Crystal, Symmetry, System, Theory, Volume [Å³ per atom]
Ca3ScAu4, P4/mmm, -, PBEsol, 21.7
RbBiS2, R-3m, -, PBEsol, 28.0
Eu(OH)F, C2/m, -, r2SCAN, 13.9
AuPbSb, F-43m, -, LDA, 25.9
TiCO3, C2/m, -, r2SCAN+U+rVV10, 13.8
RbKMgH4, I4mm, -, HSE06, 16.7
Ca2Mg(CO3)3, P31c, -, r2SCAN, 11.2
CuAuInAlTe4, I-4, -1.6% isotropic strain within the (110) plane, PET-OMAD-S (machine-learned potential), 29.2